First-principles data

We ran PET-OMAD-S (machine-learned potential) on tetragonal YPd5Se (P4/mmm) ([001] axis strained uniaxially by -1.5%) and found that its total energy per atom referenced to zero strain is 1.433 meV atom⁻¹ and its axial stress under uniaxial loading (tensile positive) is -1.781 GPa.
When triclinic C15H14BrNO3 (P-1) is calculated with r²SCAN+rVV10, the energy above the hull (EAH) is 293 meV atom⁻¹, the E_coh per atom is 4.93 eV per atom and the theoretical density is 1.75 g/cm³.
When orthorhombic MgGa2SiN4 (Pmn2_1) (temperature: 300, grain: 20) is calculated with DFT (r2SCAN), the κL along c at 300 K (r2SCAN-BTE) is 75.46 W/m·K.
We ran DFT (r2SCAN) on orthorhombic Cu3VSe2S2 (Cmm2) and found that its largest linear electro-optic coefficient is 0.58 pm/V, its maximum n³r is 11.3 pm/V and its maximum n³r/ε with ε along the applied field is 1.49 pm/V.